{"formula": "MoSi2N4/PtS2 van der Waals heterostructure", "xc": "HSE06 with r2SCAN's spin-orbit shift", "computed bandgap of PtS2 [eV]": 2.62, "computed bandgap of MoSi2N4 [eV]": 2.40}
{"formula": "WSeS on ZrSe2", "xc": "HSE06 with r2SCAN's spin-orbit shift", "computed bandgap of ZrSe2 [eV]": 1.08, "computed bandgap of WSeS [eV]": 1.90}